First-principles data

Formula, Space group, System, Functional, Remark, Formation energy with Fermi level in mid gap [eV]
Cd1 Cu2 Ge1 S1 Se3, Cm, "In-for-Cd substitution, at the chemical potential limit most favorable to the defect", r²SCAN with HSE06 band edges, -, 0.28
Ag3 As2 K3, R-3m, "K monovacancy, Wyckoff position 3a at (0, 0, 0), chemical potentials most favourable to the defect", r²SCAN+rVV10 with HSE06 band edges, -, 0.70
C11H10O3, P21, "F-for-O substitution, lattice site 2a (0.13 0.5 0.02), host decomposition products as atomic reservoirs", r²SCAN+rVV10 with HSE06 band edges, -, 0.51
ordered HgSe0.25S0.75, Pmn21, "Se monovacancy, at the chemical potential limit most favorable to the defect", r²SCAN+rVV10 with HSE06 band edges, further charges may be stable, 0.07
Cs3AsS4, Pnma, "Ho on Cs's site, site 8d at 0.04 0.54 0.3, in the growth that favours it most", r²SCAN+rVV10 with HSE06 band edges, further charges may be stable, 2.07
orthorhombic ruthenium sesquisilicide, -, "In-for-Si substitution, position 8d, fractional coordinates 0.13, 0.4, 0.4, growth limit with the lowest E_form for this defect", r²SCAN with HSE06 band edges, -, 1.06
Al2 In1 P3, Cc, "Sn-for-In substitution, at the chemical potential limit most favorable to the defect", r²SCAN with HSE06 band edges, further charges may be stable, 0.06
ZrO2, P42/nmc, "interstitial Pd, in the growth that favours it most", r²SCAN with HSE06 band edges, further charges may be stable, 4.99
Cd1 Hg1 Mg2 S4, I-42m, "Al-for-Mg substitution, at the chemical potential limit most favorable to the defect", r²SCAN with HSE06 band edges, -, -0.26
As4 Mg2 Si1 Sn1, I-4, "Si monovacancy, at the chemical potential limit most favorable to the defect", r²SCAN+rVV10 with HSE06 band edges, -, 1.88
Li4 O5 U1, I4/m, "F-for-O substitution, Wyckoff position 8h (0.09, 0.71, 0), at the chemical potential limit most favourable to the defect", r²SCAN with HSE06 band edges, -, -0.03
ordered In0.5Al0.5Sb, R3m, "Eu-for-In substitution, at the chemical potential limit most favorable to the defect", r²SCAN+rVV10 with HSE06 band edges, further charges may be stable, 1.85
Mg3(BO3)2, Pnnm, "Si on B's site, in the growth that favours it most", r²SCAN with HSE06 band edges, -, 0.87
ordered CdTe0.2Se0.8, P3m1, "Te monovacancy, Wyckoff position 1a at (0, 0, 0.92), chemical potentials most favourable to the defect", r²SCAN+rVV10 with HSE06 band edges, further charges may be stable, 0.93
stannite CZTSe, -, "Al-for-Sn substitution, at the chemical potential limit most favorable to the defect", r²SCAN with HSE06 band edges, -, 0.39
indium gallium zinc oxide (ZnInGaO4), R3m, "Sn-for-Zn substitution, at the chemical potential limit most favorable to the defect", r²SCAN with HSE06 band edges, further charges may be stable, -1.68